Simulation summary

1. Sr8Au2Sn (space group C2/m): r²SCAN E_hull 102 meV per atom, cohesive energy 2.65 eV per atom, Fermi-level density of states 0.50 per eV per atom, band-structure Sommerfeld coefficient γ_band 13.0 mJ/(mol K²), D_calc 4.70 g/cm3, E_form (SOC) -0.438 eV per atom
2. Sr2Rh4InAs3 (space group P-4m2): r²SCAN E_hull 73 meV per atom, cohesive energy 4.41 eV per atom, Fermi-level density of states 0.44 per eV per atom, band-structure Sommerfeld coefficient γ_band 10.3 mJ/(mol K²), D_calc 7.98 g/cm3
3. Sr3IrN3 (space group P63/m): r²SCAN E_hull 40 meV per atom, cohesive energy 4.50 eV per atom, Fermi-level density of states 0.47 per eV per atom, band-structure Sommerfeld coefficient γ_band 7.70 mJ/(mol K²), D_calc 6.08 g/cm3, E_form (SOC) -0.666 eV per atom
4. SrCaCuTe3 (space group Cmcm): r2SCAN+rVV10 E_hull 101 meV per atom, cohesive energy 3.88 eV per atom, Fermi-level density of states 0.54 per eV per atom, band-structure Sommerfeld coefficient γ_band 7.62 mJ/(mol K²), D_calc 5.33 g/cm3, E_form (SOC) -1.246 eV per atom